We ran r2SCAN on Na3Mn4Te6 in C2/m and found that its net spin moment is 0.0 μB per atom. We ran r2SCAN+rVV10 on Mg3NTe2 in P21/m and found that its net spin moment is 0.0 μB per atom. When Mn2VF8 in I-42m is calculated with r2SCAN+U, the net spin moment is 1.0 μB per atom. When VWO4 in Pmc21 is calculated with r2SCAN, the net spin moment is 0.3 μB per atom. When Ba10Sr6Ca in P-31m is calculated with r2SCAN, the net spin moment is 0.0 μB per atom. We ran r2SCAN on Ti3Cd in Pm-3n and found that its net spin moment is 0.0 μB per atom. We ran HSE06 on manganese fluorotitanate (MnTiF6) in Fm-3m (ε_biax = -1.5% in the (111) plane) and found that its net spin moment is 0.6 μB per atom. We ran r2SCAN+U on TaMoO4 in I41md and found that its net spin moment is 0.2 μB per atom. When ZnV2Te4 in C2/m is calculated with HSE06, the net spin moment is 0.6 μB per atom. When La8CoAu2 in C2/m is calculated with r2SCAN, the net spin moment is 0.0 μB per atom. We ran r2SCAN+U+rVV10 on CdMn2SnCl8 in P2/m and found that its net spin moment is 0.0 μB per atom. When MgPdZn in Cmcm is calculated with r2SCAN, the net spin moment is 0.0 μB per atom. We ran r2SCAN on ZrVAl in Amm2 and found that its net spin moment is 0.0 μB per atom. When vanadium trichloride (VCl3) in R-3 is calculated with vdW-DF3-opt2, the net spin moment is 0.5 μB per atom. When La5Ru3In2 in I213 is calculated with r2SCAN, the net spin moment is 0.0 μB per atom. When CsLiFeS2 in Cmme (spins 120° spiral) is calculated with WC, the net spin moment is 0.0 μB per atom. When Ga4Al in I4/m is calculated with PBEsol, the net spin moment is 0.0 μB per atom. We ran PBEsol on NbCrPt14 in P-1 and found that its net spin moment is 0.1 μB per atom. We ran r2SCAN+rVV10 on ordered ScGa0.5Al0.5 in Fm-3m and found that its net spin moment is 0.0 μB per atom. When Co4PtAl3 in P4mm is calculated with PBEsol, the net spin moment is 0.6 μB per atom. When LaCoGa in C2/m is calculated with r2SCAN, the net spin moment is 0.0 μB per atom. We ran r2SCAN+rVV10 on La3Cu3Bi4 in I-43d and found that its net spin moment is 0.0 μB per atom. When K2MoF5 in P4/mmm is calculated with TASK (remark: not the ground state), the net spin moment is 0.4 μB per atom. When Ba4Pb3TiO12 in Im-3m is calculated with HSE06, the net spin moment is 0.0 μB per atom. When MnCr2O8 in P-3 (uud spin arrangement) is calculated with r2SCAN+rVV10, the net spin moment is 0.1 μB per atom. We ran PBEsol on CsCl-type MnPd (remark: not the ground state) and found that its net spin moment is 2.2 μB per atom. When a film with its surfaces parallel to the (001) planes of Co2Pt (thickness ≈ 11 Å) is calculated with HSE06, the net spin moment is 1.5 μB per atom. When Sc3Pd2In3 in P-62m is calculated with r2SCAN, the net spin moment is 0.0 μB per atom. When HgGaSbTe in I212121 is calculated with HSEsol, the net spin moment is 0.0 μB per atom. We ran r2SCAN+rVV10 on ordered MgTe0.75Se0.25 in Pmn21 and found that its net spin moment is 0.0 μB per atom. We ran r2SCAN+rVV10 on Fr2KSb in P63/mmc and found that its net spin moment is 0.0 μB per atom. When Co3Pd2Ga8 in Cmmm is calculated with r2SCAN, the net spin moment is 0.0 μB per atom.